[DFT (r2SCAN)] Mg2SSe in P3m1: cell volume = 97.30 Å³, number of formula units Z = 1